First-principles data

Hf₄S₂Se₅Te (P3m1) by r2SCAN+D3(BJ) → conventional cell volume 301.6 Å³, number of formula units Z 1
YCuP₂ (I4̄m2) by WC → cell volume V (8 atoms) 138.3 Å³
BiNi₂TiO₆ (Pnma) by r2SCAN+U+rVV10 → unit cell volume (80 atoms) 880.8 Å³
perovskite MgGeO3 (Pnma) by rev-vdW-DF2 → volume of the unit cell (Z = 4) 187.5 Å³